Simulation summary

crystal, space group, case, theory, remark, result, experiment
KRbCsI3, #11, -, r2SCAN+rVV10, -, K–I nearest-neighbor distance 3.42 angstrom; Rb–I nearest-neighbor distance 3.63 angstrom; Cs–I nearest-neighbor distance 3.87 angstrom, -
Ca2SrTe3, #71, "I substituting for Te (I(Te)), Wyckoff 4j, (x, y, z) = (0.5, 0, 0.17), defect E_f minimized over growth conditions", r2SCAN+rVV10 with HSE06 band edges, further charges may be stable, formation energy ΔEf with the Fermi level at the center of the bandgap -1.02 eV, -
VMo3N4, P-6m2, +1.2% shear strain between [0001] and [1-100], PBEsol, -, λe-ph 0.655; average distance an electron travels between collisions at 300 K 4.906 nm, -
β-Fe2O3, -, -, r2SCAN+U, -, formation energy from the elements -1.66 eV per atom, "Fe2O3 (α, R-3c): formation enthalpy = -824.2 kJ/mol (298 K)"